{"formula": "HfZrS₂Se₂", "sg": "Cm", "xc": "PET-MAD-S 1.6+D3(BJ) (machine-learned potential)", "cell volume V [Å³]": 286.7, "number of formula units Z": 2, "volume per atom [Å³]": 23.89}
{"formula": "cubic Li₃Bi", "xc": "HSE06", "cell volume V (Z = 4) [Å³]": 295.8}
{"formula": "ZnVCrO4", "sg": "Imma", "xc": "PET-OMat-S (machine-learned potential)", "cell volume V (Z = 4) [Å³]": 310.3}
{"formula": "CaY₂BeO₅", "sg": "Pna2₁", "xc": "r²SCAN", "cell volume V [Å³]": 401.4, "number of formula units Z": 4}